Computed values

La2Fe2Ga [Immm]
functional: r2SCAN meta-GGA
PDOS(EF) of lanthanum 5d orbitals per eV per atom of La: 0.62
PDOS(EF) of lanthanum 4f orbitals per eV per atom of La: 0.077
PDOS(EF) of iron 3d orbitals per eV per atom of Fe: 0.73
PDOS(EF) of gallium 4s orbitals per eV per atom of Ga: 0.019
PDOS(EF) of gallium 4p orbitals per eV per atom of Ga: 0.34

Al3Ga3PAs5 [R3]
functional: PET-OMat-S (machine-learned potential)
average volume per atom: 23 Å³ per atom

B4NAs2Sb [I-42m], at a pressure of 0.5 GPa
functional: PET-OMAD-S+D3(BJ) (machine-learned potential)
wavenumber of the lowest-lying optical phonon at the Brillouin zone centre (negative if imaginary): 197.5 1/cm

TaRh2Zn [P4/mmm]
functional: PET-MAD-S 1.6 (machine-learned potential)
c44: 92.70 GPa
Poisson's ratio (Voigt–Reuss–Hill average): 0.364
speed of sound (longitudinal, polycrystalline): 4.594 km s⁻¹
transverse elastic wave velocity in the polycrystal: 2.127 km s⁻¹
elastic-constant Debye temperature TD: 291.8 K

DyCl3(021)/Ta3N5(001), fit 2
functional: r²SCAN+rVV10 with HSE06 band edges
remark: 4f levels left out
valence-band edge of DyCl3 above that of Ta3N5: -2.41 eV
conduction-band edge of DyCl3 above that of Ta3N5: 0.144 eV

Mo3Ga on ZnO(10-10)
functional: r2SCAN meta-GGA
interfacial energy per unit area (γ_int): 1.77 J m-2

Sr3Ni4As4 [Immm]
functional: r2SCAN meta-GGA
nearest-neighbour Ni–As distance: 2.31 angstrom
nearest-neighbour Sr–As distance: 3.11 angstrom
nearest-neighbour Sr–Ni distance: 3.14 angstrom

BaSnSiSe4 [P2_1/m]
functional: HSE06 hybrid DFT
theoretical band-gap energy: 2.5 eV